Calculated properties

Crystal  Symmetry  Functional  Result
cubic MgNi4Cu  F-43m  r2SCAN with spin–orbit coupling  Ni orbital magnetic moment (spin quantization axis along a) 0.029 μ_B
trigonal CsCrW2O8  P-3m1  r2SCAN with spin–orbit coupling  Cr orbital moment for magnetization along [0.50 1 0.02] -0.044 μ_B